Q: What does HSE06 hybrid DFT give for K2Se (space group Pnma)?
A: The calculated electronic band gap is 3.0 eV.